First-principles data

Calculations on Zn3CoTaN4 (space group Pm) with DFT-r2SCAN yield a unit cell volume of 691.7 Å³ and a number of atoms in the cell of 54.

With DFT-r2SCAN, we obtain for Co₂NiSi₆ (cobalt nickel silicide) (space group I4/mmm) a cell volume of 226.5 Å³ and a number of atoms in the cell of 18.

Calculations on aluminum monoselenide (space group Fm3̄m) with PET-MAD-S 1.6 (machine-learned potential) yield a unit cell volume of 157.8 Å³, a number of atoms in the cell of 8 and a volume per atom of 19.73 Å³.

With GFN1-xTB (tight binding), we obtain for β-copper(I) tetraiodomercurate(II) a unit cell volume of 468.7 Å³ and a number of formula units Z of 2.

With r2SCANh, we obtain for argyrodite Ag₈GeS₆ a unit cell volume (60 atoms) of 1211 Å³.

With r2SCAN+rVV10, we obtain for Cu₃TeO₃F₃ (space group R3) a volume of the conventional unit cell (hexagonal axes) of 363.0 Å³, a number of formula units Z of 3 and a volume per atom of 12.10 Å³.

Calculations on HfTaSn₂S₈ (hafnium tantalum tin sulfide) (space group P2/m) with PBE+D3(BJ) yield a unit-cell volume (Z = 1) of 262.1 Å³.

Calculations on SrCu4O3 (space group Pmmm) with DFT-r2SCAN yield a conventional cell volume of 305.5 Å³ and a number of atoms in the cell of 24.

Calculations on MgCd2O3 (space group P3m1) with DFT-PBEsol yield a volume of the conventional unit cell of 178.0 Å³ and a number of formula units Z of 2.

Calculations on Rb₂NiCl₆ (rubidium nickel chloride) (space group I4/mmm) with r2SCAN+rVV10 yield a volume of the conventional unit cell (18 atoms) of 443.5 Å³.

With DFT-PBEsol, we obtain for MgZn₂O₃ (magnesium zinc oxide) (space group P3̄m1) a cell volume V (Z = 1) of 57.69 Å³.

With DFT-r2SCAN, we obtain for intermetallic IrCu₃ (space group R3̄m) a unit cell volume (hexagonal axes, 12 atoms) of 149.0 Å³ and a volume per atom of 12.42 Å³.